PtBe$_4$Al in #216 / r2SCAN / volume of the conventional unit cell (24 atoms) 236.6 Å³
LiZrPdIn in #216 / SCAN / volume of the conventional unit cell 271.9 Å³ / number of atoms in the cell 16